First-principles data

monoclinic PdPt2Ni8 in C2/m was studied in r²SCAN, where its volume of the unit cell equals 263.1 Å³, its number of atoms in the cell equals 22 and its volume per atom equals 11.96 Å³.

Within PET-OMat-S (machine-learned potential), CuGaSe2 in P3m1 is found to have a volume of the unit cell (4 atoms) of 91.66 Å³.

Within r²SCANh, orthorhombic Cr2SiO4 in Fddd is found to have a volume of the unit cell (56 atoms) of 610.4 Å³.

cubic Mo3Zn3B in Fd-3m was studied in r²SCAN, where its volume of the unit cell equals 1496 Å³ and its number of atoms in the cell equals 112.

Within SevenNet-l3i5+D3(BJ) (machine-learned potential), C4H3FeO4P in Cc is found to have a volume of the unit cell of 683.3 Å³ and a number of atoms in the cell of 52.

Ba2ZrTiO6 in Fm-3m was studied in r²SCAN+D3(BJ)-ATM, where its volume of the unit cell equals 546.0 Å³ and its number of atoms in the cell equals 40.

Within PET-MAD-S 1.6 (machine-learned potential), tetragonal Zr2As3Se in P4mm is found to have a volume of the unit cell of 117.1 Å³ and a number of formula units Z of 1.

PrMnO3 in Pnma was studied in r²SCAN+U, where its volume of the unit cell equals 242.0 Å³ and its number of formula units Z equals 4.

Within r²SCAN, hexagonal Ta3S4 in P63/m is found to have a volume of the unit cell (14 atoms) of 268.4 Å³.

triclinic MgV5O12 in P1 was studied in r²SCAN+U, where its volume of the unit cell equals 241.2 Å³ and its number of atoms in the cell equals 18.

rhombohedral NaInS2 in R-3m was studied in r²SCAN, where its volume of the unit cell (hexagonal axes) equals 251.8 Å³ and its number of formula units Z equals 3.

Within PET-OMAD-S+D3(BJ) (machine-learned potential), rhombohedral ordered Mg0.2Zn0.8S in R3m is found to have a volume of the unit cell (hexagonal axes, 30 atoms) of 578.3 Å³.

Within MACE-MPA-0 (machine-learned potential), rhombohedral BiRuO3 in R3c is found to have a volume of the unit cell (hexagonal axes, 30 atoms) of 383.5 Å³.

tetragonal Sn4TeSe4 in I4/m was studied in r²SCAN+rVV10, where its volume of the unit cell (18 atoms) equals 509.0 Å³.

trigonal Y2Co4In3 in P-3m1 was studied in PET-OMat-S (machine-learned potential), where its volume of the unit cell (9 atoms) equals 160.5 Å³.

Within PBE, rhombohedral Rb2Rh3Pb5 in R-3m is found to have a volume of the unit cell (hexagonal axes, Z = 3) of 916.5 Å³ and a volume per atom of 30.55 Å³.

Lu3InGaN5 in R3m was studied in SevenNet-l3i5 (machine-learned potential), where its volume of the unit cell (hexagonal axes) equals 376.9 Å³ and its number of formula units Z equals 3.

Within PBEsol, NbPd2Al in P63/mmc is found to have a volume of the unit cell of 126.6 Å³ and a number of formula units Z of 2.

hexagonal NaMo3Te3 in P63/m was studied in r²SCAN, where its volume of the unit cell equals 352.2 Å³ and its number of formula units Z equals 2.

Within B3LYP, monoclinic KNaCdO2 in C2/m is found to have a volume of the unit cell (Z = 4) of 355.0 Å³ and a volume per atom of 17.75 Å³.

Within revPBE+D3, α-SrSiO3 in C2/c is found to have a volume of the unit cell of 900.6 Å³, a number of atoms in the cell of 60 and a volume per atom of 15.01 Å³.

orthorhombic BaIn2Se4 in Pnma was studied in r²SCAN+rVV10, where its volume of the unit cell (28 atoms) equals 748.2 Å³.

Within r²SCAN+rVV10, tetragonal RuTaO5 in P4/nmm is found to have a volume of the unit cell (Z = 2) of 201.3 Å³.

Within MS-PBEl, ScAgTe2 in P3m1 is found to have a volume of the unit cell (4 atoms) of 117.2 Å³.

HfZrTiGeO8 in I-4 was studied in PBEsol, where its volume of the unit cell equals 249.9 Å³, its number of formula units Z equals 2 and its volume per atom equals 10.41 Å³.

B2 BaO was studied in revTPSS, where its volume of the unit cell (2 atoms) equals 36.04 Å³ and its volume per atom equals 18.02 Å³.

triclinic CsAlTi2O6 in P-1 was studied in r²SCAN+rVV10, where its volume of the unit cell (Z = 2) equals 277.0 Å³.

Within r²SCAN+rVV10, orthorhombic Tl2TeS3 in Pnma is found to have a volume of the unit cell of 652.6 Å³ and a number of formula units Z of 4.

Within rev-vdW-DF2, hexagonal WReS4 in P-6m2 is found to have a volume of the unit cell (Z = 1) of 107.0 Å³ and a volume per atom of 17.83 Å³.

Within LDA, In3GaAlP2As3 in Cm is found to have a volume of the unit cell of 484.7 Å³ and a number of formula units Z of 2.

Within r²SCAN, orthorhombic MgAg14Sb in Amm2 is found to have a volume of the unit cell of 572.2 Å³, a number of formula units Z of 2 and a volume per atom of 17.88 Å³.

monoclinic Rb2AgVBr6 in C2/m was studied in r²SCAN+U+rVV10, where its volume of the unit cell equals 616.4 Å³ and its number of formula units Z equals 2.